{"formula": "WTiHfC₃", "sg": "Imm2", "xc": "DFT (r2SCAN)", "rigidity modulus [GPa]": 214, "elastic modulus (E) [GPa]": 519}
{"formula": "Fe₄ZrP₁₂", "sg": "Im-3", "xc": "DFT (r2SCAN)", "rigidity modulus [GPa]": 135, "elastic modulus (E) [GPa]": 320, "Poisson's ratio (μ)": 0.19, "ρ_calc [g/cm^3]": 4.95, "modulus of hydrostatic compression [GPa]": 171, "universal anisotropy index A^U": 0.02}
{"formula": "calcite-type strontium carbonate", "xc": "DFT (r2SCAN)", "rigidity modulus [GPa]": 22, "elastic modulus (E) [GPa]": 59, "measured": "SrCO3 (strontianite (aragonite type), Pnma): shear modulus 32 GPa (single crystal, 298 K, from single-crystal stiffnesses, Brillouin spectroscopy)"}
{"formula": "Ga₂Fe₆B", "sg": "P-62m", "xc": "DFT (r2SCAN)", "rigidity modulus [GPa]": 78, "elastic modulus (E) [GPa]": 202}
{"formula": "Al₈SiO₁₄", "sg": "Pmc2₁", "xc": "DFT (r2SCAN)", "rigidity modulus [GPa]": 73.6, "elastic modulus (E) [GPa]": 184, "Poisson's ratio (μ)": 0.25, "ρ_calc [g/cm^3]": 2.99, "modulus of hydrostatic compression [GPa]": 116, "universal anisotropy index A^U": 0.66}
{"formula": "CaB₄ (calcium tetraboride)", "sg": "P4/mbm", "xc": "DFT (r2SCAN)", "rigidity modulus [GPa]": 122, "elastic modulus (E) [GPa]": 287}
{"formula": "UOCl₄", "sg": "I4/m", "xc": "r²SCAN+rVV10", "rigidity modulus [GPa]": 13.1, "elastic modulus (E) [GPa]": 32.6, "Poisson's ratio (μ)": 0.25, "ρ_calc [g/cm^3]": 4.17, "modulus of hydrostatic compression [GPa]": 12.0, "universal anisotropy index A^U": 12}
{"formula": "Tm2Ni3B6", "sg": "Cmmm", "xc": "DFT (r2SCAN)", "rigidity modulus [GPa]": 151, "elastic modulus (E) [GPa]": 364, "Poisson's ratio (μ)": 0.20, "ρ_calc [g/cm^3]": 8.59, "modulus of hydrostatic compression [GPa]": 203, "universal anisotropy index A^U": 0.06}
{"formula": "Al₂ZnGeSb₄", "sg": "Pmn2₁", "xc": "r²SCAN+rVV10", "rigidity modulus [GPa]": 32, "elastic modulus (E) [GPa]": 80}
{"formula": "Sr3PtSn3", "sg": "C2/m", "xc": "DFT (r2SCAN)", "rigidity modulus [GPa]": 26, "elastic modulus (E) [GPa]": 67}
{"formula": "Ba3La7Cr7Ti3O30", "sg": "P1", "xc": "r²SCAN+U", "rigidity modulus [GPa]": 99.7, "elastic modulus (E) [GPa]": 254, "Poisson's ratio (μ)": 0.27, "ρ_calc [g/cm^3]": 6.53, "modulus of hydrostatic compression [GPa]": 186, "universal anisotropy index A^U": 0.09}
{"formula": "ZrYSi", "sg": "P4/nmm", "xc": "DFT (r2SCAN)", "rigidity modulus [GPa]": 47.2, "elastic modulus (E) [GPa]": 120, "Poisson's ratio (μ)": 0.27, "ρ_calc [g/cm^3]": 5.04, "modulus of hydrostatic compression [GPa]": 87.4, "universal anisotropy index A^U": 0.21}
{"formula": "Y₆Ge₁₇", "sg": "P-62m", "xc": "DFT (r2SCAN)", "rigidity modulus [GPa]": 39, "elastic modulus (E) [GPa]": 98}
{"formula": "Li4Ga3Si3O12Br", "sg": "P-43n", "xc": "DFT (r2SCAN)", "rigidity modulus [GPa]": 31.4, "elastic modulus (E) [GPa]": 80.0, "Poisson's ratio (μ)": 0.27, "ρ_calc [g/cm^3]": 3.15, "modulus of hydrostatic compression [GPa]": 59.1, "universal anisotropy index A^U": 0.46}
{"formula": "Tl₂Pd₅Y", "sg": "I4/mmm", "xc": "DFT (r2SCAN)", "rigidity modulus [GPa]": 25, "elastic modulus (E) [GPa]": 64}
{"formula": "FeV₃Nb₂", "sg": "R-3m", "xc": "DFT (r2SCAN)", "rigidity modulus [GPa]": 77.7, "elastic modulus (E) [GPa]": 205, "Poisson's ratio (μ)": 0.32, "ρ_calc [g/cm^3]": 7.48, "modulus of hydrostatic compression [GPa]": 192, "universal anisotropy index A^U": 0.06}